{"compound": "MgY2BaO5", "space_group": "Immm, no. 71", "system": "at a temperature of 300 K", "method": "r2SCAN meta-GGA", "grain-interior phonon thermal conductivity parallel to a at 100 nm grain size [W/(m·K)]": 4.0, "κ_L along b in a single 100 nm grain [W/(m·K)]": 3.2, "lattice thermal conductivity κ_L of an individual 100 nm crystallite along the c axis [W/(m·K)]": 2.5}
{"compound": "farringtonite-type MgCo2P2O8", "system": "at a temperature of 300 K", "method": "r²SCAN+U", "grain-interior phonon thermal conductivity parallel to a at 100 nm grain size [W/(m·K)]": 4.4, "κ_L along b in a single 100 nm grain [W/(m·K)]": 2.8, "lattice thermal conductivity κ_L of an individual 100 nm crystallite along the c axis [W/(m·K)]": 4.0}